Computed values

crystal, space group, method, magnetic moment [μB/formula unit]
In2Ti4N5, "P-3m1, #164", r²SCAN, 0.00